Calculated properties

According to r²SCAN, V2Rh5Pt5 (C2/m) has a shortest V–Rh bond length of 2.60 Å, a shortest Rh–Pt bond length of 2.63 Å and a distance between nearest platinum atoms of 2.66 Å.
At the r²SCAN level, orthorhombic HfNiIr (Cmcm, No. 63) shows a shortest Hf–Ni bond length of 2.59 Å and a shortest Ni–Ir bond length of 2.70 Å.
At the r²SCAN level, orthorhombic Sc4InAl3 (Pmma, No. 51) shows a shortest Sc–Al bond length of 2.94 Å and a shortest Sc–In bond length of 3.02 Å.
At the r²SCAN level, tetragonal BaZn2Si2 (I4/mmm, No. 139) shows a distance between nearest silicon atoms of 2.44 Å, a shortest Zn–Si bond length of 2.60 Å and a shortest Ba–Zn bond length of 3.38 Å.
At the r²SCAN level, rhombohedral Sr2Rh2Cu15 (R-3m, No. 166) shows a distance between nearest copper atoms of 2.45 Å, a distance between nearest rhodium atoms of 2.52 Å and a shortest Sr–Rh bond length of 3.03 Å.
According to r²SCAN, cubic Zr3NiAl2C (Fd-3m, No. 227) has a shortest Zr–C bond length of 2.30 Å and a shortest Ni–Al bond length of 2.59 Å.
At the r²SCAN level, hexagonal Sc3Pd2Al3 (P-62m, No. 189) shows a shortest Sc–Pd bond length of 2.73 Å and a shortest Pd–Al bond length of 2.82 Å.
According to r²SCAN, orthorhombic RbSi2O4(OH) (Pna2_1, No. 33) has a shortest H–O bond length of 1.07 Å, a shortest Si–O bond length of 1.58 Å and a shortest Rb–O bond length of 2.91 Å.
According to r²SCAN+rVV10, monoclinic CoNb2Se6 (C2/m, No. 12) has a shortest Co–Se bond length of 2.32 Å and a shortest Nb–Se bond length of 2.60 Å.
According to r²SCAN, orthorhombic Zr3Ir2Pd (Cmmm, No. 65) has a shortest Zr–Ir bond length of 2.83 Å and a shortest Zr–Pd bond length of 2.87 Å.
At the r²SCAN+rVV10 level, LaAgSe2 (Cc) shows a shortest Ag–Se bond length of 2.65 Å and a shortest La–Se bond length of 2.96 Å.
At the r²SCAN level, orthorhombic Y3As2S (Immm, No. 71) shows a shortest Y–As bond length of 2.86 Å and a shortest Y–S bond length of 2.86 Å.